When ScInSeS (#160) is calculated with r2SCAN meta-GGA, the ΔE_hull is 78 meV/atom, the crystal binding energy relative to isolated atoms is 4.39 eV atom⁻¹ and the D_calc is 4.60 g/cm³.
We ran r2SCAN meta-GGA on HfAu2 (101) (#139) (Au-terminated, with Hf beneath) and found that its tensile surface stress τ averaged over in-plane directions is 1.7 N/m.
We ran r2SCAN meta-GGA on KAuC2 (#123) and found that its mean atomic volume is 23.5 Å3/atom.
When P63/mmc Pm (0001) grown on P4/mmm Ca3BN3 (110) is calculated with r²SCAN+rVV10, the shortest nearest-neighbor distance across the interface is 2.34 angstrom and the dipole-induced potential shift at the interface is 1.82 eV.
We ran r2SCAN meta-GGA on YTaNi2Sn2 (#31) and found that its calculated bandgap is 0.47 eV.
We ran r²SCAN+rVV10 with HSE06 band edges on Pm-3m LaPd3 (111) deposited on P-62m NaO (0001) (remark: this method failed a lab check: a barrier's change between two metals on one substrate) and found that its electron barrier height is 1.68 eV and its hole barrier height is 2.30 eV.
We ran r2SCAN meta-GGA on Pt2CrAl (#139) and found that its mean atomic volume is 14.5 Å3/atom.
When ullmannite-type IrSbSe is calculated with HSE06 hybrid DFT, the clamped-ion dielectric permittivity ε(∞) is 14.5, the refraction index is 3.81, the optical anisotropy Δn is 0.000, the sub-gap reflectivity R is 0.341 and the high-frequency polarizability α_∞ is 11.8 Å³ per formula unit.
We ran r2SCAN meta-GGA on NbCuZnAl (#47) (remark: metallic, and in good metals electrons carry most of the heat) and found that its B/G ratio is 1.77, its v_l is 6.02 km s⁻¹, its shear wave velocity is 3.42 km s⁻¹, its average acoustic velocity is 3.80 km s⁻¹, its Debye temperature is 463 K and its minimum lattice thermal conductivity is 1.2 W/m·K.
We ran r²SCAN+rVV10 on Sn2GeS4 (#14) and found that its ΔE_hull is 22 meV/atom, its crystal binding energy relative to isolated atoms is 3.78 eV atom⁻¹, its D_calc is 4.17 g/cm³ and its energy of formation including the spin-orbit interaction is -0.444 eV atom⁻¹.
When CsLuBeSe3 (#63) is calculated with HSE06 hybrid DFT, the calculated E_g (direct) is 3.04 eV and the calculated band gap including spin-orbit coupling is 2.88 eV.
When InGa4Al3N8 (#160) is calculated with r2SCAN meta-GGA, the lowest ω_opt(Γ) (< 0 if imaginary) is 55.71 cm-1, the average lattice thermal conductivity at 300 K is 77.57 W/m·K, the lattice thermal conductivity perpendicular to the c axis at 300 K is 101.3 W/m·K, the κ_ph ∥ c at 300 K is 30.00 W/m·K and the directionally averaged lattice thermal conductivity at 300 K without isotope scattering is 84.49 W/m·K.